Crystal; Symmetry; Theory; Result
Mg3Y4Al; P4/mmm; HSE; "cell volume 212.4 Å³; number of atoms in the cell 8"
HfZr2MoN4; P2/m; HSE; "unit cell volume 90.51 Å³; number of atoms in the cell 8; volume per atom 11.31 Å³"
trigonal Cs3BiSbBr9; P3m1; PET-MAD-S 1.6 (machine-learned potential); "unit cell volume 547.9 Å³; number of atoms in the cell 14; volume per atom 39.13 Å³"
Lu3InC2F4; Cm; PET-MAD-S 1.6 (machine-learned potential); "volume of the unit cell 276.5 Å³; number of atoms in the cell 20; volume per atom 13.83 Å³"
TlSe-type thallium indium ditelluride; -; GGA-PBEsol; "unit-cell volume 503.7 Å³; number of formula units Z 4"
trigonal barium zirconium niobium oxide BaZrNb2O8; P-3m1; SevenNet-l3i5 (machine-learned potential); unit cell volume (Z = 1) 228.1 Å³
orthorhombic Sc-Ti-Sn compound ScTi2Sn; Cmcm; r2SCAN+rVV10; "unit-cell volume 314.6 Å³; number of atoms in the cell 16"
tetragonal PbSiC2; P-4m2; GGA-PBE; cell volume V (4 atoms) 56.37 Å³
rhombohedral In2Al3As2Sb3; R3m; HSEsol; "unit-cell volume (hexagonal axes) 846.6 Å³; number of formula units Z 3; volume per atom 28.22 Å³"
monoclinic Sn4Zn3PbSe2Te6; Pm; PET-OMAD-S (machine-learned potential); "unit cell volume 460.2 Å³; number of atoms in the cell 16"
trigonal B6AsN5; P31m; GGA-PBEsol; cell volume V (Z = 1) 84.00 Å³
orthorhombic gallium aluminum antimonide Ga6AlSb7; Imm2; MACE-MPA-0 (machine-learned potential); "unit-cell volume 835.1 Å³; number of formula units Z 2"